DFT results

ScZr2AgCu2Al3 in Amm2 by SCAN+rVV10 => unit cell volume 305.6 Å³, number of atoms in the cell 18
Cs₃U₂O₆(AsO₄) in C2/c by r²SCAN => unit-cell volume 1316 Å³, number of atoms in the cell 64, volume per atom 20.56 Å³
Ag3Cu5 in Cmmm by PET-MAD-S 1.6 (machine-learned potential) => conventional cell volume (Z = 2) 219.6 Å³
CsMnZrAsS₂ in Cmcm by r²SCAN+rVV10 => volume of the conventional unit cell 619.7 Å³, number of formula units Z 4
Mg₂Ir₃PtSi₄ in P4̄m2 by r²SCAN => volume of the conventional unit cell (Z = 1) 158.0 Å³
ScNaO2 in R-3m by GGA-PBEsol => conventional cell volume (hexagonal axes) 168.8 Å³, number of atoms in the cell 12
NaTaN₂ in R3̄m by r²SCAN => unit cell volume (hexagonal axes) 142.7 Å³, number of atoms in the cell 12
Bi₂S₂Te in C2/m by PET-OMat-S+D3(BJ) (machine-learned potential) => cell volume 280.1 Å³, number of atoms in the cell 10
kagome CoSn by r²SCAN => unit cell volume (Z = 3) 102.6 Å³
yttrium orthovanadate in P4/nbm by PET-OMat-S (machine-learned potential) => unit-cell volume (Z = 2) 144.9 Å³
Ti₃TaCo₄Cu₄ in Pmm2 by GGA-PBEsol => conventional cell volume (Z = 1) 148.5 Å³
La₂Pd₂In in Cmmm by r²SCAN => conventional cell volume 254.5 Å³, number of formula units Z 2